{"formula": "Mn2PdZn9", "sg": "C2/m", "xc": "DFT (r2SCAN)", "occupation n_3d per Mn atom": 5.8, "centroid of the occupied Mn 3d PDOS (EF = 0) [eV]": -3.02, "occupation n_4d per Pd atom": 9.6, "centroid of the occupied Pd 4d PDOS (EF = 0) [eV]": -3.52, "occupation n_3d per Zn atom": 10, "centroid of the occupied Zn 3d PDOS (EF = 0) [eV]": -7.78}
{"formula": "LaAu4InAl2", "sg": "R-3m", "xc": "DFT (r2SCAN)", "occupation n_5d per La atom": 2.1, "centroid of the occupied La 5d PDOS (EF = 0) [eV]": -2.51, "occupation n_4f per La atom": 0.2, "centroid of the occupied La 4f PDOS (EF = 0) [eV]": -2.09, "occupation n_5d per Au atom": 9.6, "centroid of the occupied Au 5d PDOS (EF = 0) [eV]": -5.21}
{"formula": "Sc6GaSi2", "sg": "Immm", "xc": "DFT (r2SCAN)", "occupation n_3p per Si atom": 3.3, "centroid of the occupied Si 3p PDOS (EF = 0) [eV]": -2.91}
{"formula": "KInMo2O8", "sg": "Pnma", "xc": "DFT (r2SCAN)", "occupation n_3p per K atom": 6.0, "occupied K 3p band center relative to the valence band maximum [eV]": -10.94, "occupation n_5s per In atom": 0.5, "occupied In 5s band center relative to the valence band maximum [eV]": -5.22, "occupation n_5p per In atom": 0.7, "occupied In 5p band center relative to the valence band maximum [eV]": -3.59}
{"formula": "ScMoO4Cl", "sg": "C2/m", "xc": "DFT (r2SCAN)", "occupation n_3d per Sc atom": 1.1, "occupied Sc 3d band center relative to the valence band maximum [eV]": -2.48, "occupation n_4d per Mo atom": 3.4, "occupied Mo 4d band center relative to the valence band maximum [eV]": -4.02, "occupation n_2p per O atom": 4.8, "occupied O 2p band center relative to the valence band maximum [eV]": -2.33}
{"formula": "Te3Se", "sg": "Cmmm", "xc": "r2SCAN+rVV10", "occupation n_5s per Te atom": 1.9, "centroid of the occupied Te 5s PDOS (EF = 0) [eV]": -11.61, "occupation n_5p per Te atom": 3.9, "centroid of the occupied Te 5p PDOS (EF = 0) [eV]": -3.48, "occupation n_4p per Se atom": 4.3, "centroid of the occupied Se 4p PDOS (EF = 0) [eV]": -3.42}
{"formula": "Ca3Mg4Rh4", "sg": "Immm", "xc": "DFT (r2SCAN)", "occupation n_4d per Rh atom": 9.0, "centroid of the occupied Rh 4d PDOS (EF = 0) [eV]": -1.68}
{"formula": "CsAu5Ga9", "sg": "P6_3/mmc", "xc": "DFT (r2SCAN)", "occupation n_4p per Ga atom": 2.1, "centroid of the occupied Ga 4p PDOS (EF = 0) [eV]": -3.91}
{"formula": "Na3Pa2PuTe6", "sg": "C2/m", "xc": "r2SCAN+rVV10", "occupation n_5s per Te atom": 1.6, "occupied Te 5s band center relative to the valence band maximum [eV]": -11.48, "occupation n_5p per Te atom": 4.5, "occupied Te 5p band center relative to the valence band maximum [eV]": -3.11}
{"formula": "LaYMgZn", "sg": "P4mm", "xc": "DFT (r2SCAN)", "occupation n_3d per Zn atom": 9.9, "centroid of the occupied Zn 3d PDOS (EF = 0) [eV]": -7.12}
{"formula": "Zr2Fe3Co", "sg": "P6_3/mmc", "xc": "DFT (r2SCAN)", "occupation n_4d per Zr atom": 3.2, "centroid of the occupied Zr 4d PDOS (EF = 0) [eV]": -2.33, "occupation n_3d per Fe atom": 6.7, "centroid of the occupied Fe 3d PDOS (EF = 0) [eV]": -2.76, "occupation n_3d per Co atom": 7.7, "centroid of the occupied Co 3d PDOS (EF = 0) [eV]": -2.73}
{"formula": "Pd3AgGa2", "sg": "P4/mmm", "xc": "DFT (r2SCAN)", "occupation n_4p per Ga atom": 2.1, "centroid of the occupied Ga 4p PDOS (EF = 0) [eV]": -4.29}
{"formula": "C19H15N3", "sg": "P-1", "xc": "r2SCAN+rVV10", "occupation n_2p per C atom": 2.8, "occupied C 2p band center relative to the valence band maximum [eV]": -4.86, "occupation n_1s per H atom": 0.7, "occupied H 1s band center relative to the valence band maximum [eV]": -5.67, "occupation n_2p per N atom": 3.4, "occupied N 2p band center relative to the valence band maximum [eV]": -4.48}
{"formula": "Sr2Pd3Sn4Bi", "sg": "P-4m2", "xc": "DFT (r2SCAN)", "occupation n_4d per Pd atom": 9.4, "centroid of the occupied Pd 4d PDOS (EF = 0) [eV]": -3.17, "occupation n_5s per Sn atom": 1.5, "centroid of the occupied Sn 5s PDOS (EF = 0) [eV]": -7.44, "occupation n_5p per Sn atom": 2.9, "centroid of the occupied Sn 5p PDOS (EF = 0) [eV]": -2.84}
{"formula": "MgPdIn5", "sg": "P4/mmm", "xc": "DFT (r2SCAN)", "occupation n_4d per Pd atom": 9.3, "centroid of the occupied Pd 4d PDOS (EF = 0) [eV]": -3.57, "occupation n_5s per In atom": 1.2, "centroid of the occupied In 5s PDOS (EF = 0) [eV]": -5.39, "occupation n_5p per In atom": 2.1, "centroid of the occupied In 5p PDOS (EF = 0) [eV]": -3.56}
{"formula": "LiNb3O8", "sg": "C2/c", "xc": "DFT (r2SCAN)", "occupation n_4d per Nb atom": 2.5, "occupied Nb 4d band center relative to the valence band maximum [eV]": -3.44, "occupation n_2p per O atom": 4.8, "occupied O 2p band center relative to the valence band maximum [eV]": -2.09}
{"formula": "Fr4ICl3", "sg": "Cmmm", "xc": "r2SCAN+rVV10", "occupation n_5p per I atom": 5.7, "occupied I 5p band center relative to the valence band maximum [eV]": -0.20, "occupation n_3p per Cl atom": 5.8, "occupied Cl 3p band center relative to the valence band maximum [eV]": -0.90}
{"formula": "Zr3Pd2ZnAl3", "sg": "P-62m", "xc": "DFT (r2SCAN)", "occupation n_3p per Al atom": 2.5, "centroid of the occupied Al 3p PDOS (EF = 0) [eV]": -3.07}
{"formula": "BaPdZnSi2", "sg": "I-4m2", "xc": "DFT (r2SCAN)", "occupation n_5p per Ba atom": 6.0, "centroid of the occupied Ba 5p PDOS (EF = 0) [eV]": -12.97, "occupation n_4d per Pd atom": 9.4, "centroid of the occupied Pd 4d PDOS (EF = 0) [eV]": -3.22, "occupation n_3d per Zn atom": 10, "centroid of the occupied Zn 3d PDOS (EF = 0) [eV]": -7.48}
{"formula": "CaPdUO6", "sg": "P-31c", "xc": "DFT (r2SCAN)", "occupation n_2p per O atom": 4.7, "occupied O 2p band center relative to the valence band maximum [eV]": -2.59}
{"formula": "Ca2CoRhO6", "sg": "P-1", "xc": "r2SCAN+U", "occupation n_3d per Co atom": 6.8, "centroid of the occupied Co 3d PDOS (EF = 0) [eV]": -5.17, "occupation n_4d per Rh atom": 6.7, "centroid of the occupied Rh 4d PDOS (EF = 0) [eV]": -4.45, "occupation n_2p per O atom": 5.1, "centroid of the occupied O 2p PDOS (EF = 0) [eV]": -3.14}
{"formula": "InGe2TaO8", "sg": "I-4m2", "xc": "DFT (r2SCAN)", "occupation n_4p per Ge atom": 0.9, "occupied Ge 4p band center relative to the valence band maximum [eV]": -3.86, "occupation n_5d per Ta atom": 2.3, "occupied Ta 5d band center relative to the valence band maximum [eV]": -3.63, "occupation n_2p per O atom": 5.0, "occupied O 2p band center relative to the valence band maximum [eV]": -2.28}
{"formula": "CaFe4Sb12", "sg": "Im-3", "xc": "DFT (r2SCAN)", "occupation n_3d per Fe atom": 7.0, "centroid of the occupied Fe 3d PDOS (EF = 0) [eV]": -1.80, "occupation n_5s per Sb atom": 1.7, "centroid of the occupied Sb 5s PDOS (EF = 0) [eV]": -9.35, "occupation n_5p per Sb atom": 3.4, "centroid of the occupied Sb 5p PDOS (EF = 0) [eV]": -3.13}
{"formula": "Ti8MnSn2", "sg": "Immm", "xc": "DFT (r2SCAN)", "occupation n_3d per Ti atom": 3.0, "centroid of the occupied Ti 3d PDOS (EF = 0) [eV]": -1.54, "occupation n_3d per Mn atom": 6.0, "centroid of the occupied Mn 3d PDOS (EF = 0) [eV]": -2.05, "occupation n_5s per Sn atom": 1.4, "centroid of the occupied Sn 5s PDOS (EF = 0) [eV]": -8.40}
{"formula": "HfTi2NiCu2Al3", "sg": "Amm2", "xc": "DFT (r2SCAN)", "occupation n_3d per Cu atom": 9.6, "centroid of the occupied Cu 3d PDOS (EF = 0) [eV]": -3.75, "occupation n_3p per Al atom": 2.6, "centroid of the occupied Al 3p PDOS (EF = 0) [eV]": -3.20}
{"formula": "(NH4)2CO3·H2O", "sg": "Pnma", "xc": "r2SCAN+rVV10", "occupation n_2p per N atom": 4.3, "occupied N 2p band center relative to the valence band maximum [eV]": -6.93}
{"formula": "BaIr2SnSb", "sg": "P2_1/m", "xc": "DFT (r2SCAN)", "occupation n_5p per Ba atom": 6.0, "centroid of the occupied Ba 5p PDOS (EF = 0) [eV]": -13.23, "occupation n_5d per Ir atom": 8.3, "centroid of the occupied Ir 5d PDOS (EF = 0) [eV]": -2.43, "occupation n_5s per Sn atom": 1.5, "centroid of the occupied Sn 5s PDOS (EF = 0) [eV]": -7.60}
{"formula": "Ba2MnB6O12", "sg": "R-3", "xc": "r2SCAN+U", "occupation n_5p per Ba atom": 5.9, "occupied Ba 5p band center relative to the valence band maximum [eV]": -11.70, "occupation n_3d per Mn atom": 5.2, "occupied Mn 3d band center relative to the valence band maximum [eV]": -1.95, "occupation n_2p per B atom": 1.1, "occupied B 2p band center relative to the valence band maximum [eV]": -6.51}
{"formula": "SnCO3", "sg": "Pnma", "xc": "r2SCAN+rVV10", "occupation n_5s per Sn atom": 1.8, "occupied Sn 5s band center relative to the valence band maximum [eV]": -3.35, "occupation n_5p per Sn atom": 1.0, "occupied Sn 5p band center relative to the valence band maximum [eV]": -3.39, "occupation n_2p per C atom": 1.4, "occupied C 2p band center relative to the valence band maximum [eV]": -6.75}
{"formula": "Y4Zn2GaAl", "sg": "R-3m", "xc": "DFT (r2SCAN)", "occupation n_4p per Ga atom": 2.6, "centroid of the occupied Ga 4p PDOS (EF = 0) [eV]": -1.79, "occupation n_3p per Al atom": 2.6, "centroid of the occupied Al 3p PDOS (EF = 0) [eV]": -1.87}
{"formula": "La6RuSb2", "sg": "P-62m", "xc": "r2SCAN+rVV10", "occupation n_5d per La atom": 2.2, "centroid of the occupied La 5d PDOS (EF = 0) [eV]": -1.65, "occupation n_4f per La atom": 0.2, "centroid of the occupied La 4f PDOS (EF = 0) [eV]": -1.36, "occupation n_4d per Ru atom": 7.4, "centroid of the occupied Ru 4d PDOS (EF = 0) [eV]": -1.97}
{"formula": "Li2Ni3TeO8", "sg": "C2/m", "xc": "r2SCAN+U", "occupation n_3d per Ni atom": 8.1, "occupied Ni 3d band center relative to the valence band maximum [eV]": -3.46, "occupation n_5s per Te atom": 0.7, "occupied Te 5s band center relative to the valence band maximum [eV]": -10.31, "occupation n_5p per Te atom": 1.2, "occupied Te 5p band center relative to the valence band maximum [eV]": -6.48}